When Sr2PCl in I4_1/amd is calculated with r²SCAN, the cell volume is 476.0 Å³ and the number of atoms in the cell is 16.
We ran GGA-PBE on GeSi3 in P3m1 and found that its unit cell volume is 84.92 Å³ and its number of formula units Z is 1.